When AlInMgO₄ (space group P4₁22) is calculated with DFT-r2SCAN, the elastic tensor component C11 is 316 GPa, the elastic tensor component C12 is 82.0 GPa, the elastic tensor component C13 is 156 GPa, the elastic tensor component C33 is 220 GPa, the elastic tensor component C44 is 120 GPa and the elastic tensor component C66 is 41.4 GPa.

We ran r2SCAN+rVV10 on C₄H₂P₂OCl₄ (space group P-42₁m) and found that its valence-band separation Ev1 − Ev2 is 0.00 eV.